Crystal  Case  Theory  Remark  Result
Te substituting for As at the Al(001)/GaAs(001) interface, As-terminated  1.56×10¹⁴ per cm²  r²SCAN  an idealized interface; this method failed its lab check on Si and Ge  dopant energy on the As sublattice deep inside GaAs, relative to the primary interface site 1.00 eV; E(As site, 7th GaAs atomic layer) − E(main interface site) 0.77 eV; energy to move the dopant from the main interface site to the As site in the third atomic layer of GaAs 0.29 eV; relative energy E_rel at the arsenic site in the 1st atomic plane of GaAs (main interface site taken as zero) 0.00 eV
Mg_Al or Mg_Ga at the Al0.25Ga0.75N/GaN(0001) interface  2.85×10¹⁴ per cm²  r²SCAN  -  dopant energy on the Ga sublattice deep inside Al0.25Ga0.75N, relative to the primary interface site 0.07 eV
interstitial Cl at the Si/Si0.75Ge0.25(001) interface  1.66×10¹⁴ per cm²  HSE06  the alloy is an ordered stand-in  energy of an interstitial in bulk Si0.75Ge0.25 relative to the main interface site 0.05 eV; energy at an interstitial site in the interface with respect to the main interfacial site 0.00 eV; energy of an interstitial in bulk Si relative to the main interface site 0.03 eV
La_Ge or La_Si at the SiO2/Si0.75Ge0.25(001) interface  1.66×10¹⁴ per cm²  HSE06  energies inside the insulator are largely the cost of charging the slab; a lone dopant may differ; an idealized interface; this method failed its lab check  dopant energy on the Si sublattice deep inside Si0.75Ge0.25, relative to the primary interface site 1.34 eV; relative energy E_rel at the silicon site in the 1st atomic plane of Si0.75Ge0.25 (main interface site taken as zero) 0.00 eV; interface Si-site substitution energy relative to the main interface site 0.21 eV
C_N substitutional defect at the TiN(111)/GaN(10-10) heterointerface  3.03×10¹⁴ per cm²  r²SCAN  the contact is strongly strained; a lone dopant may differ; an idealized interface; this method failed its lab check on Si and Ge  energy to move the dopant from the main interface site to the N site in the third atomic layer of TiN 0.00 eV; dopant energy on the N sublattice deep inside TiN, relative to the primary interface site -0.66 eV
P substituting for Si at the Si(001)/SiO2 interface (dimer-containing model)  1.69×10¹⁴ per cm²  r²SCAN  energies inside the oxide are probably several eV too high; an idealized interface; this method failed its lab check  dopant energy on the O sublattice deep inside SiO2, relative to the primary interface site 1.59 eV
P substituting for Si at the interface between Ti3SiC2(0001) and 4H-SiC(0001)  3.05×10¹⁴ per cm²  HSE06  an idealized interface; the same calculation in r2SCAN failed its lab check on Si and Ge  E(X_Si, interior of 4H-SiC) − E(X, main interface site) 1.51 eV; ΔE for Si-site substitution in atomic layer 3 of 4H-SiC, relative to the main interface site 0.83 eV; ΔE for Si-site substitution in atomic layer 1 of 4H-SiC, referenced to the main interface site 0.00 eV; dopant energy on the Si sublattice deep inside Ti3SiC2, relative to the primary interface site -1.15 eV
Si(110)/MoSi2(001) heterointerface with N atoms occupying Si sites  1.59×10¹⁴ per cm²  r²SCAN  another sort of site lies lower; the contact is strongly strained; a lone dopant may differ; an idealized interface; this method failed its lab check  energy of an interstitial in bulk Si relative to the main interface site 1.59 eV; ΔE vs. main interface site (Si site, Si interior) 1.83 eV; substitutional impurity energy in the fifth atomic plane of silicon, referenced to the principal interfacial site 1.78 eV; energy change on moving the impurity from the main interface site to a substitutional site in the second atomic layer of Si 0.00 eV; energy with respect to the main interfacial site when replacing Si in the first atomic layer of silicon 0.22 eV; energy at an interstitial site in the interface with respect to the main interfacial site -0.65 eV
Sn in place of Ga at the interface of Pt(110) on β-Ga2O3(100)  1.89×10¹⁴ per cm²  r²SCAN  a lone dopant may differ; an idealized interface; this method failed its lab check on Si and Ge  ΔE(X_Ga, bulk β-Ga2O3), referenced to the main interface site 1.65 eV; energy relative to the main interface site for substitution of Ga in the 6th atomic layer of β-Ga2O3 1.41 eV; layer-resolved substitution energy for Ga in atomic layer 4 of β-phase Ga2O3, with the main interface site as energy zero 1.66 eV; energy of the dopant on an Ga site in the first atomic layer of beta-Ga2O3, measured from the main interface site 0.00 eV
Cd in place of Al, Ga or In at the interface of In0.5Al0.5As on In0.5Ga0.5As(001)  1.44×10¹⁴ per cm²  r²SCAN  -  dopant energy on the In sublattice deep inside In0.5Ga0.5As, relative to the primary interface site 0.10 eV; dopant energy on the Ga sublattice deep inside In0.5Ga0.5As, relative to the primary interface site -0.02 eV; energy on the Ga site in the eighth atomic layer of In0.5Ga0.5As relative to the main interface site -0.02 eV; energy to move the impurity from the main interface site to the In site in the fourth atomic layer of In0.5Ga0.5As 0.12 eV; energy to move the impurity from the main interface site to the Ga site in the fourth atomic layer of In0.5Ga0.5As 0.00 eV; solute energy relative to the main interface site (substituted for Ga, second atomic layer on the In0.5Ga0.5As side) 0.01 eV
Y in place of Ti at the interface of TiSi(101) on Si(001)  1.69×10¹⁴ per cm²  HSE06  another sort of site lies lower; an idealized interface; the same calculation in r2SCAN failed its lab check  energy with respect to the main interfacial site when replacing Si in the first atomic layer of silicon -0.08 eV; relative energy E_rel at the titanium site in the 1st atomic plane of TiSi (main interface site taken as zero) 0.00 eV; dopant energy on the Ti sublattice deep inside TiSi, relative to the primary interface site 0.42 eV
Ge/Si(001) heterojunction with Pb on an interfacial Ge or Si site  1.69×10¹⁴ per cm²  r²SCAN  -  ΔE vs. main interface site (Ge site, Ge interior) 0.01 eV